Computed values

Task: estimate the rVV10 result for a 2D sheet of 2H-VSe2 in P63/mmc, hexagonal (2 layers).
Answer: cleavage energy E_cl 0.4 J m⁻²

Task: estimate the DFT-r2SCAN result for CuInSeS (11-1) in Cc, monoclinic (top layer Se, then In, from the bulk band edges).
Answer: surface EA 4.9 eV

Q: What does r2SCAN with hybrid band edges give for the a-Be0.8Hf0.2O1.2/gallium nitride heterojunction (remark: a learned potential made the glass)?
A: The valence band offset (hole barrier) is 1.647 eV.

Q: What does r2SCAN+rVV10 give for Ge(SO4)2 in C2/m, monoclinic?
A: The Pugh's ductility index (B/G) is 1.82, the longitudinal sound velocity v_L is 3.71 km s⁻¹, the S-wave velocity V_S is 2.09 km s⁻¹, the mean sound speed is 2.32 km s⁻¹, the Θ_D is 300 K and the minimum lattice contribution to the thermal conductivity is 0.82 W/m-K.

Task: estimate the DFT-r2SCAN result for omeiite (OsAs2) (remark: without LO-TO splitting).
Answer: highest phonon wavenumber at q = 0 (without LO–TO splitting) 322 cm⁻¹

Q: What does DFT-r2SCAN give for AmZn3P3 in Cmcm, orthorhombic?
A: The volume per atom is 20 Å3/atom.

Task: estimate the DFT-r2SCAN result for Ca2LaNi4Ga2 in C2/m, monoclinic.
Answer: principal EFG component V_zz at the Ca site -2.02 ×10²¹ V/m², Ca quadrupolar asymmetry parameter η_Q 0.83, abs(C_Q) for Ca 2.00 MHz, position of the highest-frequency peak in the calcium NQR spectrum 0.396 MHz, principal EFG component V_zz at the La site -13.8 ×10²¹ V/m² and La quadrupolar asymmetry parameter η_Q 0.26

Task: estimate the DD-RSH-CAM result for interstitial H in gamma-Sr2GeSe4.
Answer: (+1/-1) level relative to the valence band maximum 2.36 eV and (+1/-1) level's depth below the conduction band minimum 0.93 eV

Q: What does r2SCAN+rVV10 give for CsK2ZrBr8 in P2/m, monoclinic?
A: The minimum Zr–Br interatomic distance is 2.62 Å, the nearest-neighbour spacing d(Br–Br) is 3.01 Å, the minimum K–Br interatomic distance is 3.16 Å and the minimum Cs–Br interatomic distance is 3.69 Å.

Q: What does DFT-r2SCAN give for V5Zn in C2/m, monoclinic?
A: The ω_p is 3.73 eV, the RMS Fermi velocity is 2.95 ×10⁵ m/s, the ρλ is 11.1 ×10⁻¹⁶ Ω m², the smallest principal plasma frequency is 2.78 eV, the ω_p,max is 4.69 eV and the ρλ along the most favorable axis is 7.28 ×10⁻¹⁶ Ω m².

Q: What does HSE06+SOC give for hole carriers in scheelite-type ZrSiO4?
A: The maximum PF/τ at 300 K is 21 ×10¹⁰ W/(m K² s), the maximum PF/τ at 600 K is 43 ×10¹⁰ W/(m K² s) and the maximum PF/τ at 900 K is 52 ×10¹⁰ W/(m K² s).

Task: estimate the SevenNet-0 (machine-learned potential) result for Li3TaO4 in I-43m, cubic.
Answer: bulk modulus K 98 GPa